First-principles data

formula & space group & method & remark & result \\
\hline
rhombohedral BaSbO3 & R-3, No. 148 & r2SCAN meta-GGA & has imaginary modes & most negative vibrational frequency of the lattice -97 1/cm; frequency of the highest phonon mode 638 1/cm \\
monoclinic Sr2Cu2ZrS5 & C2/m, No. 12 & r²SCAN + spin-orbit coupling & The undoped crystal's own electrons and holes change the coefficient by 10 μV/K or more up to 10¹⁸ per cm³ at 300 K, up to 10¹⁹ at 600 K and up to 10²⁰ at 900 K, and the second set's often at heavier doping and lower temperature too. Those values, of which some even have their sign reversed, hang on the gap, and on giving electrons and holes the same relaxation time. r2SCAN usually makes a gap too narrow. HSE06 gives these bands a gap of 0.91 eV & smallest eigenvalue of the σ/τ tensor at zero doping and 300 K 0.0018 ×10¹⁸ per Ω m s; smallest eigenvalue of the σ/τ tensor at zero doping and 600 K 0.081 ×10¹⁸ per Ω m s; smallest eigenvalue of the σ/τ tensor at zero doping and 900 K 0.34 ×10¹⁸ per Ω m s \\
orthorhombic Ba2BiCoO5 & Cmc2_1, No. 36 & r²SCAN+U & - & distance between the nearest cobalt and oxygen atoms 1.82 angstrom; distance between the nearest bismuth and oxygen atoms 2.07 angstrom; distance between the nearest barium and oxygen atoms 2.62 angstrom \\
cubic LaNi4In & F-43m, No. 216 & HSE06 hybrid DFT & - & DOS within ~0.2 eV of EF 0.405 states/eV per atom; G_Hill 33.03 GPa; aggregate Young's modulus Y (VRH) 91.09 GPa; C11 165.6 GPa; C12 104.9 GPa; C44 34.96 GPa \\